According to r2SCAN with spin-orbit coupling, tetragonal TlAu₂GaS₄ [No. 82] has an E_inv (r2SCAN, negative for inverted bands) of -0.54 eV.